Calculated properties

tetragonal MnCuAs (space group P4/nmm), (100) surface, ending in half a plane of MnCuAs over MnCuAs; r²SCAN; work function φ: 4.26 eV
orthorhombic mercuric oxide; r2SCAN+SOC; σ/τ at zero doping and T = 900 K: 0.0019 ×10¹⁸ per Ω m s
chalcopyrite-type zinc silicon phosphide, -1% uniaxial strain along [110]; GGA-PBEsol; atomic volume: 18.6 Å³ per atom
Fe(110) on Na2O(111) (antifluorite structure); r2SCAN+rVV10 with HSE06 band edges; barrier height ΦBn: 2.46 eV
CePtCd (space group P-62m); r²SCAN; Pt–Cd nearest-neighbor distance: 2.79 Å; Ce–Pt nearest-neighbor distance: 3.09 Å
RhScAs (space group #189); r²SCAN; reflectance (λ = 450 nm): 46 %; reflectance (λ = 550 nm): 44 %; reflectance (λ = 633 nm): 43 %; reflectance (λ = 650 nm): 44 %
MnSrN3 (space group #63); HSE; calculated Eg: 0.00 eV
Zn2SiGeSe6 (space group #146), +0.75% uniaxial strain along [0001]; rVV10; lowest q = 0 optical phonon frequency ν_opt (minus sign if imaginary): 59.28 cm⁻¹
Co3Y7 (space group #4); r²SCAN; atomic volume: 25.3 Å³ per atom
Pd3BaAs (space group #74); r²SCAN; magnetic moment per atom: 0.00 μ_B/atom
BaLaCuS3 (space group P21/m); GGA-PBEsol; lowest q = 0 optical phonon frequency ν_opt (minus sign if imaginary): 48.05 cm⁻¹
Be2AgRbF6 (space group #15); r2SCAN shifted to the HSE06 gap; long-wavelength refractive index: 1.45; ε∞: 2.09; n(589 nm): 1.45; Δn(λ → ∞): 0.013; optical anisotropy Δn (589 nm): 0.013; Abbe number: 93
CaSrRb2Cl6 (space group #14); r2SCAN+rVV10; zz component of the Rb electric-field-gradient tensor in its principal axis system: -1.65 ×10²¹ V/m²; quadrupole asymmetry parameter for rubidium: 0.09; magnitude of e²qQ/h at the Rb site: 5.33 MHz; highest Rb NQR frequency: 2.67 MHz; zz component of the Sr electric-field-gradient tensor in its principal axis system: 0.54 ×10²¹ V/m²; quadrupole asymmetry parameter for strontium: 0.66
C4H6Mn2O6 (space group P21/c); HSE; calculated direct gap Eg^dir: 4.77 eV
BaPbTa2O6 (space group P4/mmm), +2% biaxial strain in the (001) plane; v2-sregTM; electronic density of states near the Fermi level (within about 0.2 eV): 0.354 states/eV per atom
Ca2Cu2ZnO2S2 (space group I4/mmm); r²SCAN; atomic volume: 14.6 Å³ per atom